Nd2Cd3Zn3Ge3 (P-62m) | r2SCAN, quasi-harmonic to first order, at constant pressure, with the electrons' part, if any | r2SCAN-calculated heat capacity Cp at 300 K: 274 J/(mol K)